Simulation summary

With HSE06 hybrid DFT, we obtain for Fe₂Sb₃ (R-3c) a calculated band gap of 0.00 eV.

Calculations on CsTlTe (C2/m) with r2SCAN+rVV10 yield a distance to the next valence band of 0.58 eV.

With an optimally tuned hybrid (PBE-based), we obtain for perovskite holmium scandate (remark: 4f levels left out) a calculated excess of the least direct gap over the band gap, by the optimally tuned hybrid of 0.02 eV, a tuned share of exact exchange at short range of 27.1 % and a spread of the Wannier function that it's tuned on of 1.20 Å².

Calculations on TiCoNiGa (I-4m2) (at p = 4 GPa) with PET-OMat-S (machine-learned potential) yield a volume of 12.3 Å³ per atom.

Calculations on HfAu₈ (I4/mmm) with r2SCAN meta-GGA yield a formation energy of -0.18 eV per atom.

With r2SCAN meta-GGA, we obtain for W₂Co₃Ir₃ (Pm) a plasma frequency of 2.30 eV, a rms Fermi velocity of 2.27 ×10⁵ m/s, a resistivity times mean free path of 25.1 ×10⁻¹⁶ Ω m², a lowest plasma frequency of 2.09 eV, a highest plasma frequency of 2.51 eV and a resistivity times mean free path along best axis of 20.8 ×10⁻¹⁶ Ω m².

Calculations on BaRuSi (P4/nmm) with r2SCAN meta-GGA yield a mean Bader basin volume (Ba) of 40.4 Å³, a mean Bader basin volume (Ru) of 20.6 Å³ and a mean Bader basin volume (Si) of 28.5 Å³.

With r2SCAN meta-GGA, we obtain for the Se 3d core level of TbMo₆Se₈ Chevrel phase (reference: 2H-NbSe2, in space group 194) a binding energy from the Fermi level of 53.76 eV, a binding energy shift of 0.66 eV, an initial state part of the shift of 0.48 eV and a screening part of the shift of 0.18 eV.

With r2SCAN meta-GGA, we obtain for La₂Mg₃Ni₂In (Cm) a resistivity times mean free path along worst axis of 54.0 ×10⁻¹⁶ Ω m².

Calculations on B3 beryllium telluride with a calculation of effective masses (r2SCAN on HSE06+D3's structure, without spin-orbit coupling) yield a mean hole mass of 0.382 mₑ, a hole mass in the lightest direction of 0.38 mₑ, a hole mass in the heaviest direction of 0.38 mₑ, a density-of-states mass of the holes of 1.31 mₑ, a holes' distance to the next band at their edge of 0.00 eV and a holes' least distance to the next band, among the states near their edge of 0.00 eV.

Calculations on AuInHfF₆ (P-1) with r2SCAN meta-GGA yield a density of 7.93 g/cm³, an energy above competing phases of 47 meV/atom, a cohesive energy of 5.01 eV/atom and a states at Fermi level of 0.05 per eV per atom.

Calculations on the (11-1) surface of InIrO4 (P21/c) with r2SCAN+rVV10 yield a work function of 5.98 eV.

With r2SCAN with HSE06 band edges, we obtain for a C atom occupying a P lattice site (CP) in AlGeP (P3m1) (on the 1c lattice site with fractional coordinates 2/3, 1/3, 0.41) a transition level above valence band (0/-1) of 0.04 eV and a transition level below conduction band (0/-1) of 1.25 eV.

With r2SCAN meta-GGA, we obtain for RhIr₅ (P4/mmm) a volume of 14.1 Å³ per atom.

With r2SCAN+U, we obtain for AlVO3 (Pnma) a field gradient Vzz (Al) of -1.15 ×10²¹ V/m², a field gradient's asymmetry (Al) of 0.07, a quadrupole coupling size (Al) of 4.08 MHz, a highest NQR line (Al) of 1.22 MHz, a field gradient Vzz (V) of 4.73 ×10²¹ V/m² and a field gradient's asymmetry (V) of 0.87.

Calculations on BaAl₂S₄ (barium thioaluminate) (P4/nbm) (at a temperature of 600 K) with r2SCAN+rVV10 yield a median free path (heat carriers) of 7.6 nm, a median speed (heat carriers) of 2.8 km/s and a median lifetime (heat carriers) of 2.6 ps.